Computed values

With r²SCAN+rVV10 with HSE06 band edges, we obtain for Mg on In's site in CuAu-ordered InAlAs2 [P-4m2] (in the growth that favours it most) a midgap formation energy of 0.26 eV.

Calculations on Ag₂AlGaTe₄ [I4̄] with PET-OMat-S (machine-learned potential) yield a polycrystalline transverse sound velocity of 1.731 km/s and a Debye temperature (elastic) of 182.7 K.

Calculations on TiSb on 4H-SiC(000-1) with r²SCAN yield an interface energy of 1.39 J m⁻².

Calculations on BeHg₃Te₄ [P4̄3m] with GGA-PBEsol yield a calculated energy gap between occupied and unoccupied states of 0.162 eV.

With r²SCAN, we obtain for SrMnGe3 [P63/mmc] an average Bader volume per Sr atom of 17.5 Å^3, an average Bader volume per Mn atom of 12.9 Å^3 and an average Bader volume per Ge atom of 22.9 Å^3.

With r²SCAN+rVV10, we obtain for Al2NbVTe6 [P-1] a mass density of 5.37 g/cm^3, an energy above the convex hull of competing phases of 38 meV atom⁻¹, an atomisation energy per atom of 3.94 eV per atom and a DOS at the Fermi level of 0.17 per eV per atom.

Calculations on BaZnIn [P-6m2] with r²SCAN yield an interband contribution to ε2 at 3 eV of 12 and an interband contribution to ε2 at 5 eV of 4.2.

With PET-OMAD-S (machine-learned potential), we obtain for AlBPSb [Pm] (-2% biaxial strain in the (001) plane) a total energy per atom referenced to zero strain of 7.676 meV atom⁻¹ and an average in-plane stress (tensile positive) of -3.281 GPa.

Calculations on Li₃Ca₂MoO₆ [C2/m] with r²SCAN+U yield an energy separation to the next valence band of the same spin of 1.84 eV.

Calculations on Zr₂IrCu [Pmc2₁] with r²SCAN yield a stiffness matrix element C11 of 221 GPa, a stiffness matrix element C12 of 128 GPa, a stiffness matrix element C13 of 134 GPa, a stiffness matrix element C22 of 223 GPa, a stiffness matrix element C23 of 138 GPa and a stiffness matrix element C33 of 163 GPa.

Calculations on BaCr₂SnS₅ [P1̄] with r²SCAN yield a ΔEf of -1.24 eV per atom.

Calculations on Y₃Rh₂Pt [P4/mmm] with r²SCAN yield a ΔEf of -1.01 eV per atom.